Compound & Symmetry & System & Method & Result \\
\hline
BaGa₂O₄ & #88 & - & HISS+SOC & computed smallest valence-to-conduction band gap at the same k-point 4.122 eV; harmonic mean of the directional hole effective masses 1.004 mₑ; Voigt–Reuss–Hill shear modulus 26.45 GPa; Hill-averaged Young's modulus 73.79 GPa; second-order elastic constant C11 155.8 GPa; second-order elastic constant C12 57.53 GPa \\
Sr₃TeS₂ & #71 & Cl_S, at the allowed chemical potentials that minimize its formation energy & r2SCAN+rVV10 with HSE06 band edges & formation energy at the VBM for charge state +1 -2.49 eV; formation energy at the VBM for charge state 0 0.11 eV \\